AlTi2V2S8 (space group Imm2) by DFT (r2SCAN) → formation energy relative to the convex hull 0.0 meV atom⁻¹, atomization energy per atom 4.94 eV per atom, mass per unit volume 3.27 g/cm3
FeMn2Ge (space group P4/mmm, No. 123) by DFT (r2SCAN) → incompressibility 108 GPa
Zn2Cu6Mn (space group C2/m, No. 12) by DFT (r2SCAN) → largest on-site spin moment (sphere-integrated) 3.82 μ_B
Y2Pt2Zn (space group Immm) by DFT (r2SCAN) → ε″ (interband, 3 eV) 6.8, ε″ (interband, 5 eV) 7.9